Calculated properties

When Mo4CoSiB2 in I4/mcm is calculated with DFT (r2SCAN), the states at Fermi level is 0.67 per eV per atom.
We ran DFT (r2SCAN) on Mn8LiGe3 in Imm2 and found that its states at Fermi level is 0.41 per eV per atom.